Simulation summary

## rocksalt strontium monoxide (SrO) in Fm-3m, No. 225, at 6 GPa
PBEsol results
mean linear thermal expansion coefficient at 300 K: 8.982 10⁻⁶/K
mean Grüneisen parameter at 300 K: 1.419
heat capacity at constant pressure at 300 K: 44.60 J/(mol K)
entropy at 298.15 K: 51.04 J/(mol K)
experiment: SrO (Fm-3m) at ambient pressure: heat capacity = 44.8 J/(mol K) (298.15 K), standard entropy = 54.9 J/(mol K) (298 K); SrO (cubic, Fm-3m) at ambient pressure: linear thermal expansion coefficient = 13.95 10⁻⁶/K (298 to 1473 K); SrO (rock-salt, Fm-3m) at ambient pressure: Grüneisen parameter = 1.68 (thermodynamic, from thermal expansion, compressibility and specific heat)

## burnt lime (CaO) in I4/mcm, No. 140
PBEsol, harmonic results
ratio of the lowest phonon gap's upper edge to its lower (1 if there is no gap) by PBEsol: 1
zero-point energy by PBEsol: 54.3 meV per atom
vibrational entropy at 298 K by PBEsol: 41.8 J/(mol K)
harmonic heat capacity at 298 K by PBEsol: 41.8 J/(mol K)
experiment: CaO (Fm-3m): heat capacity = 42.18 J/(mol K) (300 K); CaO (lime, Fm-3m): standard entropy = 38.2 J/(mol K)

## tetragonal yttrium dicarbide (YC2) in I4/mmm, No. 139
PBEsol, harmonic results
ratio of the lowest phonon gap's upper edge to its lower (1 if there is no gap) by PBEsol: 1.79
zero-point energy by PBEsol: 80.7 meV per atom
vibrational entropy at 298 K by PBEsol: 59.7 J/(mol K)
experiment: standard entropy = 13 cal/(mol K) (298 K)

## ordered Rb₀.₅Na₀.₅CuO₂ in Pmmn, No. 59
r²SCAN+rVV10, harmonic, at constant volume results
harmonic heat capacity at 298 K by r2SCAN: 78.4 J/(mol K)

## NaAlSiSe₄ in I222, No. 23, element: Na
a learned potential, harmonic, on a structure that the potential relaxed and DFT didn't results
ratio of the lowest phonon gap's upper edge to its lower (1 if there is no gap) by a learned potential: 1.04
zero-point energy by a learned potential: 36.2 meV per atom
vibrational entropy at 298 K by a learned potential: 247.1 J/(mol K)
mean frequency of Na's vibrations by a learned potential: 94 cm⁻¹
root-mean-square displacement of Na along one axis at 298 K by a learned potential: 0.262 Å

## hafnium trialuminide (HfAl3) in Fmmm, No. 69
PET-OMAD-S (machine-learned potential) results
mean linear thermal expansion coefficient at 300 K: 11.38 10⁻⁶/K
mean Grüneisen parameter at 300 K: 1.601
heat capacity at constant pressure at 300 K: 91.80 J/(mol K)
entropy at 298.15 K: 108.00 J/(mol K)

## Rh₃Te₄ in C2/m, No. 12, element: Te
a learned potential, harmonic, at constant volume, on a structure that the potential relaxed and DFT didn't results
harmonic heat capacity at 298 K by a learned potential: 167.3 J/(mol K)

## Ca3Au6Ga5 in Immm
PBEsol, quasi-harmonic to first order, at constant pressure, with the electrons' part, if any results
heat capacity at constant pressure at 300 K by PBEsol: 356 J/(mol K)

## KCuSe in P6₃/mmc, No. 194, element: Cu
r²SCAN, harmonic results
ratio of the lowest phonon gap's upper edge to its lower (1 if there is no gap) by r2SCAN: 1
zero-point energy by r2SCAN: 23.5 meV per atom
vibrational entropy at 298 K by r2SCAN: 119.1 J/(mol K)
mean frequency of Cu's vibrations by r2SCAN: 126 cm⁻¹
mean force constant of Cu by r2SCAN: 68 N/m
root-mean-square displacement of Cu along one axis at 0 K by r2SCAN: 0.0503 Å

## In₃Bi₂ in P-3m1, No. 164
a learned potential, harmonic, on a structure that the potential relaxed and DFT didn't results
ratio of the lowest phonon gap's upper edge to its lower (1 if there is no gap) by a learned potential: 1
zero-point energy by a learned potential: 12.2 meV per atom
vibrational entropy at 298 K by a learned potential: 288.5 J/(mol K)

## NbNBr in R-3m, No. 166
PET-MAD, harmonic (on a structure that the potential relaxed and DFT didn't) results
ratio of the lowest phonon gap's upper edge to its lower (1 if there is no gap) by a learned potential: 1.64
zero-point energy by a learned potential: 46.6 meV per atom
vibrational entropy at 298 K by a learned potential: 89.4 J/(mol K)
harmonic heat capacity at 298 K by a learned potential: 63.9 J/(mol K)

## ordered NaI₀.₇₅Br₀.₂₅ in Pm-3m, No. 221
LDA results
mean linear thermal expansion coefficient at 300 K: 40.32 10⁻⁶/K
mean Grüneisen parameter at 300 K: 1.939
heat capacity at constant pressure at 300 K: 52.14 J/(mol K)
entropy at 298.15 K: 93.18 J/(mol K)

## ordered Mo₀.₂₅W₀.₇₅ in Fm-3m, No. 225
PET-OMAD-S (machine-learned potential) results
mean linear thermal expansion coefficient at 300 K: 5.210 10⁻⁶/K
mean Grüneisen parameter at 300 K: 1.784
heat capacity at constant pressure at 300 K: 23.83 J/(mol K)
entropy at 298.15 K: 32.55 J/(mol K)

## ordered InSb₀.₅P₀.₅ in P-4m2, No. 115
PET-OMAD-S (machine-learned potential) results
mean linear thermal expansion coefficient at 300 K: 5.898 10⁻⁶/K
mean Grüneisen parameter at 300 K: 0.691
heat capacity at constant pressure at 300 K: 47.22 J/(mol K)
entropy at 298.15 K: 77.28 J/(mol K)

## Ba₂DyTaO₆ in I4/m, No. 87
PBEsol, harmonic, at constant volume results
harmonic heat capacity at 298 K by PBEsol: 209 J/(mol K)

## Zr3Ir2Al in Fd-3m
PBEsol, quasi-harmonic to first order, at constant pressure results
heat capacity at constant pressure at 300 K by PBEsol: 145.8 J/(mol K)